r2SCAN+U gives monoclinic LiNiO2 (C2/m) (temperature: 300) a share of the heat-carrying phonons' scattering that is by four-phonon collisions at 300 K by the Boltzmann equation in r2SCAN+U of 11.6 %, a free path beyond which half of the heat is carried at 300 K by the Boltzmann equation in r2SCAN+U of 13.6 nm and a rise in the lattice thermal conductivity in r2SCAN+U at 300 K with one isotope of each element of 2.9 %. r2SCAN+U gives Mn3Cr(PO4)4 (P-1) (temperature: 300) a share of the heat-carrying phonons' scattering that is by four-phonon collisions at 300 K by the Boltzmann equation in r2SCAN+U of 12.2 % and a free path beyond which half of the heat is carried at 300 K by the Boltzmann equation in r2SCAN+U of 19.1 nm. r2SCAN+U gives NiGe(BO3)2 (R-3) (temperature: 300) a share of the heat-carrying phonons' scattering that is by four-phonon collisions at 300 K by the Boltzmann equation in r2SCAN+U of 3.1 % and a free path beyond which half of the heat is carried at 300 K by the Boltzmann equation in r2SCAN+U of 57.8 nm.